[r2SCAN] BeSiB2N4 (No. 7): conventional cell volume = 112.5 Å³, number of formula units Z = 2
[PET-OMat-S (machine-learned potential)] Rb2ScAgCl6 (No. 123): conventional cell volume = 295.5 Å³, number of formula units Z = 1, volume per atom = 29.55 Å³
[PBEsol] AuCuSn (No. 129): conventional cell volume (Z = 2) = 107.1 Å³
[r²SCAN+rVV10] K4SCl2 (No. 166): conventional cell volume (hexagonal axes, 21 atoms) = 753.5 Å³
[r2SCAN] Sr4Y3Sc5O16 (No. 6): conventional cell volume = 371.8 Å³, number of formula units Z = 1, volume per atom = 13.28 Å³
[rVV10] Pd3PtS8 (No. 164): conventional cell volume = 221.4 Å³, number of atoms in the cell = 12
[r2SCAN] Y3GaSi3 (Imm2): conventional cell volume (Z = 2) = 293.9 Å³
[r2SCAN] VMn2B3 (No. 63): conventional cell volume = 205.4 Å³, number of atoms in the cell = 24